BaCu2GeSe4 (#152), F_{Se} center, on the 6c site with fractional coordinates (0.04, 0.53, 0.05) by r2SCAN+rVV10 with HSE06 band edges -> transition level (1-/1+) above Ev 0.81 eV, transition level (1-/1+) below Ec 0.86 eV
Mo2O4(P2O7) (#62), W_{Mo} center, on the 4c site with fractional coordinates (-0.0, 0.25, 0.22) by HSE06 hybrid DFT -> transition level (0/2+) above Ev 0.75 eV, transition level (0/2+) below Ec 3.47 eV
diarsenic triselenide (As2Se3) (#12), As_{Se} center, 4i site at (0.27, 0, 0.33) by r2SCAN+rVV10 with HSE06 band edges (remark: further charges may be stable) -> transition level (1-/1+) above Ev 0.20 eV, transition level (1-/1+) below Ec 0.86 eV
CdI2-type stannic selenide, F_{Se} center by r2SCAN+rVV10 with HSE06 band edges (remark: further charges may be stable) -> donor level (0/1+) above Ev 1.28 eV, donor level (0/1+) below Ec 0.02 eV
Al4SnSe7 (#7), N_{Se} center, site 2a: 0.21 0.24 0.93 by r2SCAN+rVV10 with HSE06 band edges (remark: further charges may be stable) -> acceptor level (1-/0) above Ev 0.60 eV, acceptor level (1-/0) below Ec 2.61 eV
titanium pyroarsenate (TiAs2O7) (#15), vanadium at the titanium position by r2SCAN with HSE06 band edges -> donor level (0/1+) above Ev 2.25 eV, donor level (0/1+) below Ec 2.34 eV, acceptor level (1-/0) above Ev 3.30 eV, acceptor level (1-/0) below Ec 1.28 eV, transition level (3-/1-) above Ev 4.48 eV, transition level (3-/1-) below Ec 0.10 eV
Mg3(BO3)F3 (P63/m), F on O's site by HSE06 hybrid DFT -> transition level (1-/1+) above Ev 5.28 eV, transition level (1-/1+) below Ec 2.31 eV
ScAlCO (#186), Zr_{Sc} center by HSE06 hybrid DFT -> donor level (0/1+) above Ev 1.98 eV, donor level (0/1+) below Ec 0.19 eV
ordered AgAlTe0.5Se1.5 (#5), Si_{Al} center by DD-RSH-CAM (remark: further charges may be stable) -> transition level (1-/1+) above Ev 2.29 eV, transition level (1-/1+) below Ec 0.42 eV
BaGaF5 (#19), O_{F} center, site 4a: 0.02 0.86 0.0 by r2SCAN with HSE06 band edges -> acceptor level (1-/0) above Ev 3.59 eV, acceptor level (1-/0) below Ec 4.95 eV
BaCa2Si3O9 (#2), N_{O} center, 2i site at (0.14, 0.86, 0.35) by DD-RSH-CAM -> acceptor level (1-/0) above Ev 3.76 eV, acceptor level (1-/0) below Ec 4.93 eV
CaMg2Bi2 (#164), v_{Bi} center by HSE06 hybrid DFT -> donor level (0/1+) above Ev 0.80 eV, donor level (0/1+) below Ec 0.32 eV, acceptor level (1-/0) above Ev 1.00 eV, acceptor level (1-/0) below Ec 0.11 eV
Ca2GeO4 (Pnma), O vacancy, site 8d at 0.16 0.54 0.28 by HSE06 hybrid DFT (remark: further charges may be stable) -> transition level (0/2+) above Ev 2.70 eV, transition level (0/2+) below Ec 2.79 eV
ordered Mg0.125Cd0.875Te (#216), Te_{Cd} center, on the 4b lattice site at 0.5, 0.5, 0.5 by r2SCAN+rVV10 with HSE06 band edges -> double donor level (1+/2+) above Ev 0.19 eV, double donor level (1+/2+) below Ec 1.57 eV, donor level (0/1+) above Ev 0.60 eV, donor level (0/1+) below Ec 1.15 eV, acceptor level (1-/0) above Ev 1.39 eV, acceptor level (1-/0) below Ec 0.37 eV
Ga2Te5 (Cmc21), F on Te's site, site 4a at 0 0.14 0.57 by DD-RSH-CAM -> transition level (1-/1+) above Ev 0.85 eV, transition level (1-/1+) below Ec 0.43 eV
K2LiGaF6 (#225), O_{F} center by HSE06 hybrid DFT -> donor level (0/1+) above Ev 1.67 eV, donor level (0/1+) below Ec 7.36 eV, acceptor level (1-/0) above Ev 4.60 eV, acceptor level (1-/0) below Ec 4.43 eV
Ra2SrSe3 (#164), v_{Se} center, 2d (1/3, 2/3, z) with z = 0.85 by DD-RSH-CAM (remark: further charges may be stable) -> double donor level (1+/2+) above Ev 2.13 eV, double donor level (1+/2+) below Ec 1.48 eV, donor level (0/1+) above Ev 3.14 eV, donor level (0/1+) below Ec 0.46 eV
beryllium diphosphide (BeP2) (#15), Se_{P} center, Wyckoff site 8f, x = 0.17, y = 0.06, z = 0.92 by r2SCAN with HSE06 band edges -> donor level (0/1+) above Ev 1.07 eV, donor level (0/1+) below Ec 0.48 eV
Ba2MgGa2P4 (C2/m), K on Ba's site by r2SCAN with HSE06 band edges (remark: Its formation energy is below zero at every Fermi level, so either the crystal takes up this defect in bulk, or a competing phase that would limit it isn't listed) -> transition level (1-/1+) above Ev 0.57 eV, transition level (1-/1+) below Ec 0.34 eV
ordered CdSe0.75S0.25 (#31), S_{Cd} center, site 2a: 0 0.83 0.48 by HSE06 hybrid DFT -> double donor level (1+/2+) above Ev 0.10 eV, double donor level (1+/2+) below Ec 1.62 eV, donor level (0/1+) above Ev 0.46 eV, donor level (0/1+) below Ec 1.27 eV, transition level (2-/0) above Ev 1.54 eV, transition level (2-/0) below Ec 0.18 eV
amorphous AlHfO (atomic ratio Al:Hf:O = 25:12.5:62.5), Cd_{Hf} center, mean of the individual site values by r2SCAN meta-GGA (remark: the same calculation in HSE06 failed its lab check; a learned potential made the glass) -> acceptor level (1-/0) above Ev 1.26 eV, double acceptor level (2-/1-) above Ev 0.68 eV, transition level (2-/0) above Ev 0.97 eV
In7GeIrO8 (#216), v_{O} center, 16e site (0.6, 0.6, 0.6) by r2SCAN with HSE06 band edges -> transition level (0/2+) above Ev 1.20 eV, transition level (0/2+) below Ec 0.19 eV
Zr2ON2 (P1), interstitial N by r2SCAN with HSE06 band edges (remark: further charges may be stable) -> acceptor level (1-/0) above Ev 1.50 eV, acceptor level (1-/0) below Ec 1.15 eV, transition level (3-/1-) above Ev 1.56 eV, transition level (3-/1-) below Ec 1.09 eV
Ba5SnTe6 (#12), Sn_{Te} center, 4i site at (0.26, 0, 0.74) by HSE06 hybrid DFT (remark: further charges may be stable) -> double acceptor level (2-/1-) above Ev 1.67 eV, double acceptor level (2-/1-) below Ec 0.63 eV